crystal, theory, remark, result
Hf0.3Ge0.7O2/monolayer MoTe2 interface, r2SCAN with hybrid band edges, a learned potential made the glass; this method failed its lab check, conduction-edge offset (barrier for electrons) 0.356 eV; valence-edge offset (barrier for holes) 4.856 eV
Zr2Ni/diamond(100) metal-semiconductor junction, r2SCAN with HSE06 band edges, this method failed its lab check, n-type Schottky barrier 3.77 eV; p-type Schottky barrier 1.52 eV
cubic Al(100)/cubic Lu2O3(110) interface, r2SCAN+rVV10 with HSE06 band edges, this method failed a lab check: a barrier's change between two metals on one substrate, n-type Schottky barrier 1.09 eV; p-type Schottky barrier 4.63 eV
"cubic Nb(110)/orthorhombic ScAlN2(010) [wurtzite (10-10)] interface, coincidence cell 4", r2SCAN+rVV10 with HSE06 band edges, this method failed a lab check: a barrier's change between two metals on one substrate, n-type Schottky barrier 1.66 eV; p-type Schottky barrier 2.55 eV
P42/mnm RuO2(100) on F-43m ScNiSb(110), r2SCAN+rVV10 with HSE06 band edges, this method failed a lab check: a barrier's change between two metals on one substrate, n-type Schottky barrier 0.376 eV; p-type Schottky barrier -0.0153 eV
monolayer PtTe2 on Mg(0001), r2SCAN+rVV10 with HSE06 band edges, "this method failed a lab check: a barrier's change between two contacts, against spectra", n-type Schottky barrier 0.845 eV; p-type Schottky barrier -0.194 eV
Ho/BAs(001) metal-semiconductor junction, r2SCAN with HSE06 band edges, this method failed a lab check: a barrier's change between two contacts on one III–V crystal; this method failed a lab check: a barrier's change between two nitrides or other such compounds on Si or Ge; 4f levels left out, n-type Schottky barrier 1.14 eV; p-type Schottky barrier 0.618 eV
hexagonal Ta4AlC3(0001)/cubic CuI(111)A interface, r2SCAN+rVV10 with HSE06 band edges, this method failed a lab check: a barrier's change between two metals on one substrate, n-type Schottky barrier 1.10 eV; p-type Schottky barrier 1.45 eV
PtTe on AlGaN2(000-1), r2SCAN with HSE06 band edges, this method failed its lab check, n-type Schottky barrier 2.60 eV; p-type Schottky barrier 1.59 eV
NiSb/c-BN(110) metal-semiconductor junction, r2SCAN with HSE06 band edges, this method failed its lab check, n-type Schottky barrier 2.72 eV; p-type Schottky barrier 3.06 eV
Y/Ge(110) metal-semiconductor junction, r2SCAN with HSE06 band edges, -, n-type Schottky barrier 0.604 eV; p-type Schottky barrier 0.0487 eV
Ti2Pd/Si(110) metal-semiconductor junction, r2SCAN with HSE06 band edges, this method failed its lab check, n-type Schottky barrier 0.37 eV; p-type Schottky barrier 0.75 eV
Pt7Cu on AlGaAs2(001), r2SCAN with HSE06 band edges, this method failed its lab check, n-type Schottky barrier 1.10 eV; p-type Schottky barrier 0.64 eV
orthorhombic ZrSi(010)/tetragonal Cu2ZnSnSe4(100) interface, r2SCAN+rVV10 with HSE06 band edges, this method failed a lab check: a barrier's change between two metals on one substrate, n-type Schottky barrier 0.12 eV; p-type Schottky barrier 0.65 eV
Ag3In/6H-SiC(0001) metal-semiconductor junction, r2SCAN with HSE06 band edges, this method failed its lab check, n-type Schottky barrier 1.13 eV; p-type Schottky barrier 1.78 eV
P6/mmm YCu5(0001) on P-4m2 AlInAs2(001) [zincblende (100)], r2SCAN+rVV10 with HSE06 band edges, this method failed a lab check: a barrier's change between two metals on one substrate, n-type Schottky barrier 0.456 eV; p-type Schottky barrier 0.942 eV